Computed values

Within r2SCAN+rVV10 with HSE06 band edges, Ru (0001) in contact with β-gallia-type Ga2O3 (100) is found to have an n-SBH of 0.61 eV.
Within r2SCAN, tetragonal MgSrSbF (#129) is found to have a C11 of 98.3 GPa, a C12 of 17.7 GPa, a C13 of 31.6 GPa, a C33 of 60.8 GPa, a C44 of 28.1 GPa and a C66 of 23.7 GPa.